{"compound": "Cs2PuAs2O6", "space_group": "C2/m", "method": "r²SCAN+rVV10", "m_h* (∥ a) [m0]": 1.9, "m*_h,b [m0]": 2.8, "out-of-plane hole effective mass (⊥ ab) [m0]": 37}
{"compound": "CuCdPdO4", "space_group": "Imma", "method": "r2SCAN", "hole effective mass along [001] [m0]": 3.3, "m_h* (∥ a) [m0]": 8.3, "m*_h,b [m0]": 10}